We ran r2SCAN+U on triclinic CoRaF6 (P-1) and found that its net magnetic moment μ is 0.00 μB per atom. When orthorhombic BiFe2SbO8 (Immm) is calculated with HSE06 hybrid DFT, the net magnetic moment μ is 0.00 μB per atom. When monoclinic Al6Ni2Co3Rh (C2/m) is calculated with HSEsol, the net magnetic moment μ is 0.30 μB per atom. We ran r2SCAN meta-GGA on triclinic Zn7Ba2F18 (P-1) and found that its net magnetic moment μ is 0.00 μB per atom. When rhombohedral Al3Ga5Zn4O16 (R3m) is calculated with r2SCAN meta-GGA, the net magnetic moment μ is 0.00 μB per atom. We ran r2SCAN+rVV10 on monoclinic BiRhSr3 (C2/m) and found that its net magnetic moment μ is 0.00 μB per atom. We ran r2SCAN meta-GGA on TiTa2Te4 (C2/m) and found that its net magnetic moment μ is 0.00 μB per atom. We ran r2SCAN+U on monoclinic VCr2O5 (P2/c) and found that its net magnetic moment μ is 0.00 μB per atom. When LuCuO3 (P63cm) is calculated with r2SCAN+U+rVV10, the net magnetic moment μ is 0.00 μB per atom. When TiNi4Pt (P6/mmm) is calculated with r2SCAN meta-GGA, the net magnetic moment μ is 0.00 μB per atom. When orthorhombic PtIrFeCr (Pmm2) (1/1 superlattice) is calculated with r2SCAN meta-GGA (remark: not the ground state), the net magnetic moment μ is 1.70 μB per atom. We ran r2SCAN meta-GGA on AlB2-type ScB2 (P6/mmm) and found that its net magnetic moment μ is 0.00 μB per atom. We ran r2SCAN meta-GGA on monoclinic Pd8MnV2 (C2/m) and found that its net magnetic moment μ is 0.06 μB per atom. We ran r2SCAN+rVV10 on orthorhombic SnGaZnSb3 (C2221) and found that its net magnetic moment μ is 0.00 μB per atom. We ran r2SCAN meta-GGA on tetragonal SnGaCoLa2 (P4/mmm) and found that its net magnetic moment μ is 0.00 μB per atom. When monoclinic CrCuRbCl6 (C2) is calculated with r2SCAN+U+rVV10, the net magnetic moment μ is 0.00 μB per atom.